Calculated properties

Mo1 Pd7 (I4/mmm) by PBEsol -> unit cell volume (Z = 2) 233.0 Å³
Ag1 O2 Rh1 (P63/mmc) by MACE-MPA-0+D3(BJ) (machine-learned potential) -> conventional cell volume 103.0 Å³, number of atoms in the cell 8
Ba8Zr3Sb4O24 (Cmmm) by r2SCAN -> cell volume V (Z = 2) 1145 Å³
BaCoCu2 (R-3m) by r2SCAN -> unit cell volume (hexagonal axes, Z = 3) 260.9 Å³
Na1 Se2 Si1 (P2/m) by r²SCAN+rVV10 -> unit cell volume (8 atoms) 200.7 Å³
Ni12 Sb1 Ti3 (Im-3m) by r2SCAN -> cell volume V 374.1 Å³, number of atoms in the cell 32
β-GaS by r2SCAN -> cell volume (Z = 4) 181.2 Å³
Fe1 O12 P4 (Pnma) by r²SCAN+U -> cell volume V (Z = 4) 864.3 Å³
Al1 Mn4 Tl1 (Cmmm) by HSE06 -> conventional cell volume (Z = 2) 152.6 Å³
Rb2LiZrOF5 (I4mm) by PBEsol -> cell volume 304.4 Å³, number of formula units Z 2
B1 N1 (Fmm2) by rev-vdW-DF2 -> volume of the conventional unit cell 72.11 Å³, number of atoms in the cell 8
ZrMo2Se8 (P-3m1) by HSE06+D3(BJ) -> unit cell volume (11 atoms) 292.0 Å³, volume per atom 26.55 Å³
GaSi2 (Cmmm) by r2SCAN -> unit-cell volume 3042 Å³, number of atoms in the cell 156
Co1 Gd1 Pb1 Si2 (Ama2) by PBEsol -> unit cell volume 367.1 Å³, number of formula units Z 4
ZnTiAg2 (Fm-3m) by PBE -> cell volume (Z = 4) 265.3 Å³
ordered Zr0.25Ti0.75O2 (Pc) by HSE06 -> unit cell volume 269.3 Å³, number of atoms in the cell 24
S2 Se1 Te1 Zn4 (P3m1) by Stillinger-Weber (force field) -> cell volume 184.4 Å³, number of formula units Z 1
In1 Te2 Tl1 (I-4m2) by PBE -> volume of the unit cell 291.7 Å³, number of formula units Z 2
C4 Ti3 V3 (P3m1) by MACE-MPA-0 (machine-learned potential) -> unit cell volume 115.7 Å³, number of formula units Z 1
Ce7 Rh3 (P63mc) by r2SCAN -> unit-cell volume 538.8 Å³, number of formula units Z 2
C3 Hf1 Si2 (Pmm2) by PET-OMAD-S (machine-learned potential) -> unit cell volume (12 atoms) 144.6 Å³
Al1 In2 Sb3 (P3m1) by PBE -> cell volume 207.4 Å³, number of atoms in the cell 6
ordered LuTe0.5S0.5 (R3m) by PET-MAD-S 1.6 (machine-learned potential) -> conventional cell volume (hexagonal axes) 277.1 Å³, number of atoms in the cell 12, volume per atom 23.09 Å³
Os1 Pd8 (I4/mmm) by MS1 -> cell volume V 260.9 Å³, number of atoms in the cell 18